Computed values

Zn7CoTa16N32 (space group P1) was studied in r2SCAN, where its average volume per atom equals 11.9 Å^3/atom. Within r2SCAN+U, AgFe2F8 (space group Pmna, no. 53) is found to have an average volume per atom of 12.8 Å^3/atom.